DFT results

Q: What does r²SCAN give for tetragonal rubidium silver fluoride (RbAg2F6) (space group P4/mmm, no. 123)?
A: The hull distance is 34 meV/atom, the E_coh per atom is 3.00 eV per atom, the electronic DOS g(EF) is 0.28 per eV per atom, the bare Sommerfeld coefficient is 6.03 mJ/(mol K²) and the D_calc is 4.59 g/cm^3.

Task: estimate the r²SCAN result for monoclinic strontium indium germanide (Sr3In2Ge4) (space group C2/m, no. 12).
Answer: hull distance 36 meV/atom, E_coh per atom 3.41 eV per atom, electronic DOS g(EF) 0.07 per eV per atom, bare Sommerfeld coefficient 1.44 mJ/(mol K²) and D_calc 5.40 g/cm^3

Task: estimate the r²SCAN+rVV10 result for HgBi2 (space group I4/mmm).
Answer: hull distance 135 meV/atom, E_coh per atom 1.81 eV per atom, electronic DOS g(EF) 0.43 per eV per atom, bare Sommerfeld coefficient 3.03 mJ/(mol K²), D_calc 11.02 g/cm^3 and spin-orbit-corrected formation energy per atom 0.136 eV per atom

Task: estimate the PBEsol+DMFT result for orthorhombic nickel indium antimonide (Ni2In3Sb) (space group Fmm2, no. 42).
Answer: Sommerfeld coefficient γ 8.448 mJ/(mol K²)

Task: estimate the PBEsol+DMFT result for tetragonal Hf3V3C5N (space group P4/mmm, no. 123).
Answer: Sommerfeld coefficient γ 32.30 mJ/(mol K²)

Q: What does PBEsol+DMFT give for the (11-20) surface of trigonal ordered Hf0.75Ti0.25As (space group P3m1, no. 156) (slab thickness = 3.7 Å)?
A: The Sommerfeld coefficient γ is 3.014 mJ/(mol K²).

Q: What does r²SCAN give for orthorhombic Ca2BN2Cl (space group Pnma, no. 62)?
A: The heat capacity Cv at 50 K is 19.2 J/(mol K), the heat capacity Cv at 100 K is 56.4 J/(mol K), the heat capacity Cv at 200 K is 97.2 J/(mol K), the heat capacity Cv at 298 K is 114.0 J/(mol K), the heat capacity Cv at 600 K is 134.4 J/(mol K) and the heat capacity Cv at 1000 K is 142.8 J/(mol K).

Task: estimate the PBEsol+DMFT result for tetragonal MnOsAl intermetallic (space group P4/nmm, no. 129) (uniaxially strained by +1% along [100]).
Answer: Sommerfeld coefficient γ 11.079 mJ/(mol K²)

Task: estimate the r²SCAN result for orthorhombic copper silicide (CuSi) (space group Immm, no. 71).
Answer: hull distance 127 meV/atom, E_coh per atom 4.20 eV per atom, electronic DOS g(EF) 0.24 per eV per atom, bare Sommerfeld coefficient 1.12 mJ/(mol K²) and D_calc 5.51 g/cm^3

Q: What does r²SCAN, quasi-harmonic to first order, at constant pressure, with the electrons' part, if any give for rhombohedral zinc cobalt oxide (ZnCo2O4) (space group R3m, no. 160)?
A: The r2SCAN isobaric heat capacity at 300 K is 130.9 J/(mol K).

Experiment gives TaSi2 (P6422) a standard entropy of 75.3 J/(mol K) (hexagonal, 298 K).
Task: estimate the r²SCAN result for hexagonal TaSi2.
Answer: S_vib at 50 K 3.0 J/(mol K), S_vib at 100 K 15.3 J/(mol K), S_vib at 200 K 45.3 J/(mol K), S_vib at 298 K 69.6 J/(mol K), S_vib at 600 K 117.9 J/(mol K) and S_vib at 1000 K 155.4 J/(mol K)

Task: estimate the r²SCAN+rVV10 result for KHC2O4 (space group P21/c).
Answer: heat capacity Cv at 50 K 31.2 J/(mol K), heat capacity Cv at 100 K 62.4 J/(mol K), heat capacity Cv at 200 K 92.8 J/(mol K), heat capacity Cv at 298 K 112.0 J/(mol K), heat capacity Cv at 600 K 151.2 J/(mol K) and heat capacity Cv at 1000 K 175.2 J/(mol K)

Task: estimate the r²SCAN result for melt-quenched amorphous Ta66N34 (remark: a learned potential made the glass; some cells are partly ordered).
Answer: electronic DOS g(EF) 0.41 per eV per atom and bare electronic specific heat coefficient 1.17 ×10⁻⁴ k_B/K per atom

Task: estimate the r²SCAN+rVV10 result for BaSn4Bi2 (space group C2/m).
Answer: hull distance 140 meV/atom, E_coh per atom 3.24 eV per atom, electronic DOS g(EF) 0.39 per eV per atom, bare Sommerfeld coefficient 6.51 mJ/(mol K²), D_calc 7.91 g/cm^3 and spin-orbit-corrected formation energy per atom -0.211 eV per atom

Q: What does r²SCAN give for hexagonal hafnium copper silicide (Hf3Cu4Si2) (space group P-62m, no. 189)?
A: The hull distance is 0.0 meV/atom, the E_coh per atom is 5.42 eV per atom, the electronic DOS g(EF) is 0.33 per eV per atom, the bare Sommerfeld coefficient is 7.02 mJ/(mol K²), the D_calc is 10.44 g/cm^3 and the spin-orbit-corrected formation energy per atom is -0.526 eV per atom.

Task: estimate the r²SCAN result for trigonal KCdZn2(BO3)2F (space group P-31c, no. 163).
Answer: S_vib at 50 K 26 J/(mol K), S_vib at 100 K 87 J/(mol K), S_vib at 200 K 196 J/(mol K), S_vib at 298 K 281 J/(mol K), S_vib at 600 K 463 J/(mol K) and S_vib at 1000 K 615 J/(mol K)

Task: estimate the r²SCAN result for monoclinic Sr8GaSn2 intermetallic (space group C2/m, no. 12).
Answer: hull distance 56 meV/atom, E_coh per atom 2.60 eV per atom, electronic DOS g(EF) 0.38 per eV per atom, bare Sommerfeld coefficient 9.9 mJ/(mol K²), D_calc 3.81 g/cm^3 and spin-orbit-corrected formation energy per atom -0.449 eV per atom

Task: estimate the r²SCAN+U result for tetragonal Fe2GeO4 (space group I4_1/a, no. 88).
Answer: S_vib at 50 K 4.9 J/(mol K), S_vib at 100 K 26.6 J/(mol K), S_vib at 200 K 81.2 J/(mol K), S_vib at 298 K 129.5 J/(mol K), S_vib at 600 K 234.5 J/(mol K) and S_vib at 1000 K 319.9 J/(mol K)

Q: What does r²SCAN give for tetragonal scandium cobalt ruthenium carbide (ScCoRu2C) (space group P4/mmm, no. 123)?
A: The hull distance is 12 meV/atom, the E_coh per atom is 6.08 eV per atom, the electronic DOS g(EF) is 0.40 per eV per atom, the bare Sommerfeld coefficient is 4.75 mJ/(mol K²) and the D_calc is 8.36 g/cm^3.

Q: What does r²SCAN give for Ca3MgGa2 (space group P4/mmm)?
A: The hull distance is 53 meV/atom, the E_coh per atom is 2.63 eV per atom, the electronic DOS g(EF) is 0.53 per eV per atom, the bare Sommerfeld coefficient is 7.56 mJ/(mol K²) and the D_calc is 2.97 g/cm^3.

Task: estimate the r²SCAN result for tetragonal Hf3Cu2Au intermetallic (space group P4mm, no. 99).
Answer: hull distance 72 meV/atom, E_coh per atom 5.30 eV per atom, electronic DOS g(EF) 0.66 per eV per atom, bare Sommerfeld coefficient 9.36 mJ/(mol K²), D_calc 13.46 g/cm^3 and spin-orbit-corrected formation energy per atom -0.265 eV per atom

Task: estimate the r²SCAN result for Sc3AuGa5 (space group P-62m).
Answer: hull distance 7 meV/atom, E_coh per atom 3.99 eV per atom, electronic DOS g(EF) 0.33 per eV per atom, bare Sommerfeld coefficient 7.02 mJ/(mol K²), D_calc 7.08 g/cm^3 and spin-orbit-corrected formation energy per atom -0.700 eV per atom

Task: estimate the r²SCAN result for cubic Hf2MoPt intermetallic (space group Fm-3m, no. 225).
Answer: hull distance 16 meV/atom, E_coh per atom 6.68 eV per atom, electronic DOS g(EF) 0.33 per eV per atom, bare Sommerfeld coefficient 3.12 mJ/(mol K²), D_calc 15.11 g/cm^3 and spin-orbit-corrected formation energy per atom -0.678 eV per atom

Q: What does r²SCAN give for TaRhPt3 (space group C2/c)?
A: The hull distance is 57 meV/atom, the E_coh per atom is 6.67 eV per atom, the electronic DOS g(EF) is 0.98 per eV per atom, the bare Sommerfeld coefficient is 11.60 mJ/(mol K²), the D_calc is 18.93 g/cm^3 and the spin-orbit-corrected formation energy per atom is -0.576 eV per atom.